{"formula": "L21 Co2MnSi", "xc": "rVV10", "unit-cell volume [Å³]": 180.2, "number of formula units Z": 4}
{"formula": "Cd2HgO3", "sg": "Imm2, no. 44", "xc": "r²SCAN", "unit cell volume (12 atoms) [Å³]": 203.9, "volume per atom [Å³]": 16.99}
{"formula": "Mg2AlTaO6", "sg": "Fm-3m", "xc": "GGA-PBEsol", "cell volume [Å³]": 434.0, "number of formula units Z": 4}
{"formula": "YTaN2O", "sg": "Ima2, no. 46", "xc": "r²SCAN", "cell volume V (20 atoms) [Å³]": 248.5, "volume per atom [Å³]": 12.43}
{"formula": "Sr4P2BrI", "sg": "R-3m", "xc": "GGA-PBEsol", "unit cell volume (hexagonal axes) [Å³]": 767.8, "number of formula units Z": 3}
{"formula": "fluorite magnesium fluoride", "sg": "Fm-3m, no. 225", "xc": "PET-MAD-S 1.6 (machine-learned potential)", "cell volume V [Å³]": 118.8, "number of formula units Z": 4}
{"formula": "LiHfRhPb", "sg": "F-43m, no. 216", "xc": "GGA-PBEsol", "unit cell volume (16 atoms) [Å³]": 268.1}
{"formula": "AlB2-type tantalum diboride", "xc": "GGA-PBEsol", "cell volume V [Å³]": 27.12, "number of atoms in the cell": 3}
{"formula": "YHfN2", "sg": "R-3m, no. 166", "xc": "r²SCAN", "conventional cell volume (hexagonal axes) [Å³]": 154.5, "number of formula units Z": 3, "volume per atom [Å³]": 12.88}
{"formula": "AlB2N2P", "sg": "P3m1, no. 156", "xc": "GGA-PBEsol", "conventional cell volume [Å³]": 56.33, "number of formula units Z": 1, "volume per atom [Å³]": 9.388}
{"formula": "Sb2SiS6", "sg": "Fdd2", "xc": "r²SCAN", "unit cell volume [Å³]": 2037, "number of atoms in the cell": 72, "volume per atom [Å³]": 28.29}
{"formula": "thorium diselenide", "sg": "Pnma, no. 62", "xc": "r2SCAN+rVV10", "unit cell volume [Å³]": 305.3, "number of formula units Z": 4}